DFT results

1. monoclinic Ca2TiWO6 in No. 14, (111) face, on: anion, u: W 4: r²SCAN+U with 4 eV on W E_ads(H) on an anion -0.27 eV